First-principles data

rock-salt YN in Fm-3m | r2SCAN meta-GGA | unit cell volume (Z = 4): 117.4 Å³ | volume per atom: 14.67 Å³
HgS in P4_2/mnm | r2SCAN+rVV10 | cell volume (Z = 4): 214.7 Å³ | volume per atom: 26.84 Å³
LiZrIrSi in F-43m | HSE06 hybrid DFT | conventional cell volume: 233.8 Å³ | number of atoms in the cell: 16 | volume per atom: 14.61 Å³
Lu2NS in R3m | PET-OMat-S (machine-learned potential) | unit cell volume (hexagonal axes): 198.8 Å³ | number of formula units Z: 3
Zr2Fe3Ni in R-3m | HSE06 hybrid DFT (remark: not the ground state; doubtful) | cell volume (hexagonal axes): 283.4 Å³ | number of atoms in the cell: 18
Li2In2SiSe6 in Cc | r2SCAN meta-GGA | volume of the unit cell: 1137 Å³ | number of formula units Z: 4
NbNi2Al3 in P4/mmm | DFT (PBEsol) | cell volume (Z = 1): 79.38 Å³ | volume per atom: 13.23 Å³
scheelite-type PbWO4 in I4_1/a | rSCAN | conventional cell volume: 353.9 Å³ | number of atoms in the cell: 24
BaPdZnIn in R3m | HSEsol | unit cell volume (hexagonal axes): 315.5 Å³ | number of formula units Z: 3 | volume per atom: 26.29 Å³
zinc-blende BeSe in F-43m | HSE06 hybrid DFT | unit cell volume (8 atoms): 136.7 Å³
InGa5Te6 in Cm | r2SCAN+D3(BJ) | unit-cell volume (24 atoms): 750.8 Å³
NiCuSn2 in P2_1/m | r2SCAN meta-GGA | unit cell volume: 136.5 Å³ | number of atoms in the cell: 8 | volume per atom: 17.06 Å³
Ga3AlN2As2 in Pm | DFT (PBEsol) | unit-cell volume (8 atoms): 129.0 Å³
Y3Mn3Zn2N2 in R-3m | r2SCAN meta-GGA | unit-cell volume (hexagonal axes): 1022 Å³ | number of atoms in the cell: 60
CaSnZnO3 in P4mm | rev-vdW-DF2 | unit cell volume (Z = 2): 187.2 Å³
NaBaAs in F-43m | optB88-vdW | cell volume V: 421.5 Å³ | number of atoms in the cell: 12